Computed values

Calculations on calcium magnesium metasilicate diopside with r²SCAN yield a unit cell volume of 439.6 Å³, a number of atoms in the cell of 40 and a volume per atom of 10.99 Å³. Calculations on Cs2CaSn4 (C2/c, no. 15) with r²SCAN yield a unit cell volume (28 atoms) of 1232 Å³. With PBEsol, we obtain for Pb2ZnF6 (I4/mmm, no. 139) a unit cell volume (18 atoms) of 245.9 Å³. Calculations on GeSi9 (Cm, no. 8) with GFN1-xTB (tight binding) yield a unit cell volume of 443.8 Å³ and a number of formula units Z of 2. With r²SCAN, we obtain for YAg3 (I4/mmm) a unit cell volume (Z = 2) of 161.0 Å³ and a volume per atom of 20.13 Å³. Calculations on Eu3GaAl2Si3 (P63/mmc, no. 194) with PBE+U yield a unit cell volume of 426.1 Å³ and a number of formula units Z of 2. With r²SCAN, we obtain for ZrTaC2 (P-3m1, no. 164) a unit cell volume of 144.2 Å³ and a number of atoms in the cell of 12. With r²SCAN, we obtain for Zr3NbGa2C2 (P3m1, no. 156) a unit cell volume of 130.3 Å³ and a number of atoms in the cell of 8. With r²SCAN, we obtain for NaPt (P63/mmc) a unit cell volume of 96.00 Å³ and a number of formula units Z of 2. With r²SCAN, we obtain for PdPt7 (Fm-3m, no. 225) a unit cell volume of 486.7 Å³ and a number of atoms in the cell of 32. With r²SCAN, we obtain for A-site-ordered perovskite EuCu3Fe4O12 a unit cell volume of 388.4 Å³ and a number of atoms in the cell of 40. Calculations on HfVS4 (P-4m2) with PET-OMat-S (machine-learned potential) yield a unit cell volume of 113.4 Å³ and a number of atoms in the cell of 6. Calculations on CuAlSnS4 (I-4, no. 82) with MACE-MPA-0 (machine-learned potential) yield a unit cell volume (14 atoms) of 311.5 Å³. With r2SCAN+rVV10, we obtain for NOF3 (trifluoramine oxide) (R3m, no. 160) a unit cell volume (hexagonal axes, 15 atoms) of 207.8 Å³. With PBE, we obtain for Heusler Ni2ZrGa a unit cell volume (16 atoms) of 229.0 Å³ and a volume per atom of 14.31 Å³. With PBEsol, we obtain for Hf2N2O (C2/c, no. 15) a unit cell volume (Z = 4) of 244.9 Å³. With r2SCANh, we obtain for Ca16La7BeSb8O48 (P1, no. 1) a unit cell volume of 1097 Å³ and a number of formula units Z of 1. Calculations on Pt5NiCu4 (P4/mmm, no. 123) with r²SCAN yield a unit cell volume of 134.1 Å³ and a number of atoms in the cell of 10. Calculations on Mn3Fe4V6O24 (P-1) with r2SCAN+U+rVV10 yield a unit cell volume of 464.7 Å³ and a number of formula units Z of 1. With SevenNet-l3i5 (machine-learned potential), we obtain for MnCoGe (P63/mmc, no. 194) a unit cell volume (Z = 2) of 73.81 Å³ and a volume per atom of 12.30 Å³. Calculations on Nb6RhC4 (Cmcm, no. 63) with r²SCAN yield a unit cell volume (Z = 4) of 572.0 Å³. Calculations on NaLi7Mg48Sc8O64 (I4/mmm) with r²SCAN yield a unit cell volume of 2406 Å³ and a number of atoms in the cell of 256. With r2SCAN+rVV10, we obtain for Li3NpO5 (C2/m, no. 12) a unit cell volume (Z = 4) of 442.4 Å³. Calculations on K4CuAgP2 (C2/m) with PBEsol yield a unit cell volume (Z = 2) of 421.2 Å³.